{"compound": "K2FeP2O7", "space_group": "P-421m", "method": "PBE+U", "unit-cell volume (Z = 2) [Å³]": 379.2}
{"compound": "Li3TaO4", "space_group": "P2/c", "method": "DFT (r2SCAN)", "unit cell volume [Å³]": 149.0, "number of atoms in the cell": 16}
{"compound": "MgNi2Te3", "space_group": "P6322", "method": "DFT (PBEsol)", "unit cell volume [Å³]": 241.7, "number of formula units Z": 2}
{"compound": "MgCd3O4", "space_group": "Cmmm", "method": "DFT (r2SCAN)", "cell volume V [Å³]": 195.2, "number of formula units Z": 2}